First-principles data

Q: What does r²SCAN give for SrMg₃Pt₂ (C2/m, no. 12)?
A: The partial DOS of Sr 4d states at EF per eV and Sr atom is 0.37 and the partial DOS of Pt 5d states at EF per eV and Pt atom is 0.13.

Q: What does r²SCAN give for PtBeSi (Pnma, no. 62)?
A: The partial DOS of Pt 5d states at EF per eV and Pt atom is 0.13 and the partial DOS of Si 3p states at EF per eV and Si atom is 0.12.

Q: What does r²SCAN give for Sc₃RhZn₈ (R3m, no. 160)?
A: The partial DOS of Sc 3d states at EF per eV and Sc atom is 0.90, the partial DOS of Rh 4d states at EF per eV and Rh atom is 0.36 and the partial DOS of Zn 3d states at EF per eV and Zn atom is 0.011.

Q: What does r²SCAN give for CeEuNi₂Sn₄ (Amm2, no. 38)?
A: The partial DOS of Ce 5d states at EF per eV and Ce atom is 0.59, the partial DOS of Ce 4f states at EF per eV and Ce atom is 0.51, the partial DOS of Eu 5d states at EF per eV and Eu atom is 0.38, the partial DOS of Eu 4f states at EF per eV and Eu atom is 0.81, the partial DOS of Ni 3d states at EF per eV and Ni atom is 0.52 and the partial DOS of Sn 5s states at EF per eV and Sn atom is 0.048.

Task: estimate the r²SCAN result for Sr₂AlGe (P2₁/m, no. 11).
Answer: partial DOS of Sr 4d states at EF per eV and Sr atom 0.48, partial DOS of Al 3p states at EF per eV and Al atom 0.76, partial DOS of Ge 4s states at EF per eV and Ge atom 0.006 and partial DOS of Ge 4p states at EF per eV and Ge atom 0.29

Task: estimate the r²SCAN result for Pu₃Co (Cmcm, no. 63).
Answer: partial DOS of Pu 6d states at EF per eV and Pu atom 0.39, partial DOS of Pu 5f states at EF per eV and Pu atom 1.73 and partial DOS of Co 3d states at EF per eV and Co atom 0.55

Q: What does r²SCAN give for Mo₃CrRh₆ (P2₁/m, no. 11)?
A: The partial DOS of Mo 4d states at EF per eV and Mo atom is 0.71, the partial DOS of Cr 3d states at EF per eV and Cr atom is 0.75 and the partial DOS of Rh 4d states at EF per eV and Rh atom is 0.55.

Q: What does r²SCAN give for Ba₂Rh₄Sn₃Sb (P-4m2, no. 115)?
A: The partial DOS of Ba 5d states at EF per eV and Ba atom is 0.47, the partial DOS of Rh 4d states at EF per eV and Rh atom is 0.70, the partial DOS of Sn 5s states at EF per eV and Sn atom is 0.056, the partial DOS of Sn 5p states at EF per eV and Sn atom is 0.44, the partial DOS of Sb 5s states at EF per eV and Sb atom is 0.024 and the partial DOS of Sb 5p states at EF per eV and Sb atom is 0.55.

Q: What does r²SCAN give for HfTiP2 (P63mc)?
A: The partial DOS of Hf 5d states at EF per eV and Hf atom is 0.39, the partial DOS of Ti 3d states at EF per eV and Ti atom is 0.80 and the partial DOS of P 3p states at EF per eV and P atom is 0.041.

Q: What does r²SCAN give for Sc₄MgAg₅ (P4/mmm, no. 123)?
A: The partial DOS of Sc 3d states at EF per eV and Sc atom is 1.01 and the partial DOS of Ag 4d states at EF per eV and Ag atom is 0.064.

Q: What does r²SCAN give for W₂Ru₅AlB₂ (P4/mbm, no. 127)?
A: The partial DOS of W 5d states at EF per eV and W atom is 0.31, the partial DOS of Ru 4d states at EF per eV and Ru atom is 0.22, the partial DOS of Al 3p states at EF per eV and Al atom is 0.051 and the partial DOS of B 2p states at EF per eV and B atom is 0.047.

Q: What does r2SCAN+rVV10 give for Rb₅PtAs₂ (P6₃/mmc, no. 194)?
A: The partial DOS of Pt 5d states at EF per eV and Pt atom is 0.56, the partial DOS of As 4s states at EF per eV and As atom is 0.003 and the partial DOS of As 4p states at EF per eV and As atom is 0.61.

Task: estimate the r²SCAN result for Pa4VO10 (R-3m).
Answer: partial DOS of Pa 6d states at EF per eV and Pa atom 0.19, partial DOS of Pa 5f states at EF per eV and Pa atom 1.63, partial DOS of V 3d states at EF per eV and V atom 1.21 and partial DOS of O 2p states at EF per eV and O atom 0.036

Task: estimate the r²SCAN result for V7Si (I4/mmm).
Answer: partial DOS of V 3d states at EF per eV and V atom 1.32

Task: estimate the r2SCAN+rVV10 result for Ba₂Au₄GeSb₃ (P-4m2, no. 115).
Answer: partial DOS of Ba 5d states at EF per eV and Ba atom 0.24, partial DOS of Au 5d states at EF per eV and Au atom 0.11, partial DOS of Ge 4s states at EF per eV and Ge atom 0.028, partial DOS of Ge 4p states at EF per eV and Ge atom 0.51, partial DOS of Sb 5s states at EF per eV and Sb atom 0.034 and partial DOS of Sb 5p states at EF per eV and Sb atom 0.39

Q: What does r²SCAN give for Ni₃Rh₄Ir (C2/m, no. 12)?
A: The partial DOS of Ni 3d states at EF per eV and Ni atom is 1.06, the partial DOS of Rh 4d states at EF per eV and Rh atom is 1.08 and the partial DOS of Ir 5d states at EF per eV and Ir atom is 0.88.